Cs₂LiVO₄ (space group Cmc2₁) / DFT-r2SCAN / largest longitudinal piezoelectric stress constant: 0.11 C m⁻² / maximum d_33 over all directions: 6.3 pC/N / magnitude of the hydrostatic piezoelectric coefficient d_h: 1.7 pC/N / maximum g_33 over all directions: 87.6 mV m/N / highest electromechanical coupling constant K² (thickness mode): 0.4 % / largest effective e_31 of a substrate-clamped film: 0.13 C m⁻²
wurtz-stannite Li₂CdGeO₄ / DFT-r2SCAN / largest longitudinal piezoelectric stress constant: 1.01 C m⁻² / maximum d_33 over all directions: 11.8 pC/N / maximum piezoelectric strain constant in shear: 16.7 pC/N / magnitude of the hydrostatic piezoelectric coefficient d_h: 0.7 pC/N / maximum g_33 over all directions: 137 mV m/N / highest electromechanical coupling constant K² (thickness mode): 9.7 %